DFT results

## SrPrFe2O5F (Imm2)
DFT (r2SCAN) results
maximum altermagnetic spin splitting: 0.26 eV
mean altermagnetic spin-splitting energy ⟨ΔE⟩: 0.026 eV
energy by which the lowest altermagnetic ordering is favored over its best non-AM competitor: 84.2 meV per magnetic atom